Simulation summary

Sc2InSe4 (Cmcm) by DFT-r2SCAN (remark: without LO-TO splitting) -> top optical phonon 270 cm⁻¹
cubic Co10AlB3 (Fm-3m, #225) by DFT-r2SCAN -> volume 9.9 Å³ per atom
hexagonal WMo3S8 (P-6m2, #187) by r2SCAN+rVV10 and r2SCAN -> strongest infrared line 384 cm-1, strongest infrared line's intensity 79.5 km/mol, total infrared intensity 144 km/mol, highest polar longitudinal frequency 473 cm-1
tetragonal Mo2IrRu5Al4 (I4/mmm, #139) by PET-OMAD-S (machine-learned potential) -> volume 13.6 Å³ per atom